RhLa₂Si₂ (C2/m) was studied in r2SCAN, where its incompressibility equals 74 GPa.